DFT results

intermetallic Y4CuGa12 (Im-3m, No. 229) by r²SCAN => E_above_hull 35 meV per atom, energy of cohesion 3.74 eV/atom, N(E_F) 0.43 per eV per atom, γ_band 17.2 mJ/(mol K²), crystallographic density D_x 6.62 g/cc
Ba3Sb2O6 (P-1, No. 2) by self-consistent phonons (a learned potential corrected by r2SCAN, on DFT's structure as the potential relaxed it when warm) => lattice vibrational entropy at T = 300 K (SCPH, ML force field corrected to r2SCAN) 342 J/(mol K), vibrational free energy at 300 K from SCPH with an r2SCAN-corrected potential -6.6 meV per atom, vibrational anharmonicity σ at 300 K calculated by SCPH with an r2SCAN-corrected machine-learning force field 0.28
calcium nickel carbide (Ca2NiC2) (P-3m1, No. 164) by PBEsol+DMFT => electronic specific-heat coefficient γ 7.310 mJ/(mol K²)
Bi2WO6 (Pca21) by r²SCAN => S_vib at 50 K 26.1 J/(mol K), S_vib at 100 K 71.1 J/(mol K), S_vib at 200 K 153.0 J/(mol K), S_vib at 298 K 217.8 J/(mol K), S_vib at 600 K 354.6 J/(mol K), S_vib at 1000 K 464.4 J/(mol K)
Na2PtH6 (Fm-3m) by r²SCAN => heat capacity at 50 K and constant volume 32.4 J/(mol K), heat capacity at 100 K and constant volume 62.1 J/(mol K), heat capacity at 200 K and constant volume 90.9 J/(mol K), heat capacity at 298 K and constant volume 113.4 J/(mol K), heat capacity at 600 K and constant volume 160.2 J/(mol K), heat capacity at 1000 K and constant volume 190.8 J/(mol K)
TaNi (P4/nmm) by PBEsol+DMFT => electronic specific-heat coefficient γ 2.870 mJ/(mol K²)
scandium aluminum tungsten oxide (ScAlWO6) (P-31c, No. 163) by r²SCAN => heat capacity at 50 K and constant volume 16.2 J/(mol K), heat capacity at 100 K and constant volume 51.3 J/(mol K), heat capacity at 200 K and constant volume 118.8 J/(mol K), heat capacity at 298 K and constant volume 159.3 J/(mol K), heat capacity at 600 K and constant volume 204.3 J/(mol K), heat capacity at 1000 K and constant volume 216.9 J/(mol K)
Ti4Mo2C3Sb3 (C2/c, No. 15) by r²SCAN => E_above_hull 57 meV per atom, energy of cohesion 5.58 eV/atom, N(E_F) 0.45 per eV per atom, γ_band 12.7 mJ/(mol K²), crystallographic density D_x 7.31 g/cc, ΔH_f (incl. SOC) -0.539 eV/atom
intermetallic LaPtAl (Pbcm, No. 57) by r²SCAN => E_above_hull 54 meV per atom, energy of cohesion 5.47 eV/atom, N(E_F) 0.62 per eV per atom, γ_band 4.35 mJ/(mol K²), crystallographic density D_x 9.01 g/cc, ΔH_f (incl. SOC) -1.062 eV/atom
Sc4AsTeSe2 (P2/m) by r²SCAN => E_above_hull 53 meV per atom, energy of cohesion 4.93 eV/atom, N(E_F) 0.50 per eV per atom, γ_band 9.52 mJ/(mol K²), crystallographic density D_x 5.17 g/cc, ΔH_f (incl. SOC) -1.636 eV/atom
Ag14AuSn (Amm2) by r²SCAN => E_above_hull 13 meV per atom, energy of cohesion 2.93 eV/atom, N(E_F) 0.31 per eV per atom, γ_band 11.7 mJ/(mol K²), crystallographic density D_x 10.73 g/cc, ΔH_f (incl. SOC) -0.003 eV/atom
La4B4Br5 (C2/m) by r2SCAN+rVV10 => E_above_hull 0.0 meV per atom, energy of cohesion 5.35 eV/atom, N(E_F) 0.05 per eV per atom, γ_band 1.6 mJ/(mol K²), crystallographic density D_x 5.00 g/cc
La6NiIr3 (P21/m) by r²SCAN => E_above_hull 41 meV per atom, energy of cohesion 5.56 eV/atom, N(E_F) 0.66 per eV per atom, γ_band 15.6 mJ/(mol K²), crystallographic density D_x 8.42 g/cc, ΔH_f (incl. SOC) -0.574 eV/atom
calcium indium iridium oxide (CaInIrO6) (P-31c, No. 163) by r²SCAN => E_above_hull 120 meV per atom, energy of cohesion 4.68 eV/atom, N(E_F) 0.37 per eV per atom, γ_band 7.74 mJ/(mol K²), crystallographic density D_x 6.11 g/cc, ΔH_f (incl. SOC) -1.504 eV/atom
barium titanium selenide (Ba2TiSe4) (P21/m, No. 11) by r2SCAN+rVV10 => S_vib at 50 K 54.6 J/(mol K), S_vib at 100 K 130.2 J/(mol K), S_vib at 200 K 230.3 J/(mol K), S_vib at 298 K 295.4 J/(mol K), S_vib at 600 K 413.7 J/(mol K), S_vib at 1000 K 502.6 J/(mol K)
barium copper indium sulfide (Ba2CuInS4) (P21/c, No. 14) by PET-MAD, harmonic, on a structure that the potential relaxed and DFT didn't => upper edge divided by lower edge of the lowest-frequency gap in the phonon spectrum computed with a machine-learning force field (1 without a gap) 1.09, zero-point vibrational energy (ZPVE) from a machine-learning interatomic potential 28.9 meV per atom, harmonic lattice entropy at 298 K from ML force field phonons 297.6 J/(mol K)
indium tin selenide (InSnSe3) (P-1, No. 2) by r2SCAN+rVV10 => E_above_hull 65 meV per atom, energy of cohesion 3.34 eV/atom, N(E_F) 0.24 per eV per atom, γ_band 2.85 mJ/(mol K²), crystallographic density D_x 5.68 g/cc, ΔH_f (incl. SOC) -0.498 eV/atom
lithium manganese neptunium selenide (Li3Mn2NpSe6) (C2/m, No. 12) by r²SCAN => E_above_hull 3 meV per atom, energy of cohesion 3.83 eV/atom, N(E_F) 0.41 per eV per atom, γ_band 11.8 mJ/(mol K²), crystallographic density D_x 5.60 g/cc, ΔH_f (incl. SOC) -1.270 eV/atom
cobalt rhodium zinc germanide (CoRh4Zn2Ge) (P4/mmm, No. 123) by r²SCAN => E_above_hull 48 meV per atom, energy of cohesion 4.55 eV/atom, N(E_F) 0.25 per eV per atom, γ_band 4.72 mJ/(mol K²), crystallographic density D_x 10.57 g/cc
intermetallic BaPd2GaAl2 (Cmcm, No. 63) by r²SCAN => E_above_hull 66 meV per atom, energy of cohesion 4.09 eV/atom, N(E_F) 0.43 per eV per atom, γ_band 6.06 mJ/(mol K²), crystallographic density D_x 6.49 g/cc
intermetallic La2Mg4NiRh (Amm2, No. 38) by r²SCAN => E_above_hull 0.0 meV per atom, energy of cohesion 3.45 eV/atom, N(E_F) 0.64 per eV per atom, γ_band 12.08 mJ/(mol K²), crystallographic density D_x 4.91 g/cc
zirconium nickel germanide (ZrNi2Ge2) (I4/mmm, No. 139) by PBEsol+DMFT => electronic specific-heat coefficient γ 6.810 mJ/(mol K²)
intermetallic La3Pt2Ga4 (C2/m, No. 12) by r²SCAN => E_above_hull 73 meV per atom, energy of cohesion 4.78 eV/atom, N(E_F) 0.66 per eV per atom, γ_band 13.95 mJ/(mol K²), crystallographic density D_x 8.71 g/cc, ΔH_f (incl. SOC) -0.943 eV/atom
intermetallic Ti3OsIr (C2/m, No. 12) by r2SCAN+DMFT at 600 K with a fixed double counting => magnetic-ion PDOS normalized to the total DOS at the poorer DMFT gap edge (0 when the gap is absent or determined by a wide band) 0.00 %, electronic heat capacity coefficient by DMFT 12.5 mJ/(mol K²)
intermetallic Mg2RuIn (Cmcm, No. 63) by PBEsol+DMFT => electronic specific-heat coefficient γ 4.572 mJ/(mol K²)
FeCo2Al3 (P4/mmm) by PBEsol+DMFT => electronic specific-heat coefficient γ 13.608 mJ/(mol K²)
Ba2H3Br (P-3m1, No. 164) by r²SCAN => static bulk modulus B_0 31 GPa, K(T = 0 K) 29 GPa, K(T = 300 K) 28 GPa, heat capacity at constant pressure (T = 300 K) 108.6 J/(mol K), specific heat (300 K) 0.303 J/g·K
potassium cobalt bromide (K3Co2Br8) (R-3m, No. 166) by r2SCAN+U+rVV10 => E_above_hull 85 meV per atom, N(E_F) 0.57 per eV per atom, γ_band 17.3 mJ/(mol K²), crystallographic density D_x 3.49 g/cc
intermetallic LaY4Rh5 (P4/mmm, No. 123) by r²SCAN => E_above_hull 42 meV per atom, energy of cohesion 5.58 eV/atom, N(E_F) 0.45 per eV per atom, γ_band 10.7 mJ/(mol K²), crystallographic density D_x 8.17 g/cc
TaMoAsP (Imm2, No. 44) by PBEsol+DMFT => electronic specific-heat coefficient γ 3.568 mJ/(mol K²)
barium gold gallium phosphide (Ba2AuGaP) (P21/m, No. 11) by r2SCAN+rVV10 => E_above_hull 57 meV per atom, energy of cohesion 3.87 eV/atom, N(E_F) 0.40 per eV per atom, γ_band 4.65 mJ/(mol K²), crystallographic density D_x 6.35 g/cc, ΔH_f (incl. SOC) -0.905 eV/atom
intermetallic Ca2Y3Mg2 (Cmmm, No. 65) by r²SCAN => E_above_hull 78 meV per atom, energy of cohesion 2.84 eV/atom, N(E_F) 1.09 per eV per atom, γ_band 17.99 mJ/(mol K²), crystallographic density D_x 2.84 g/cc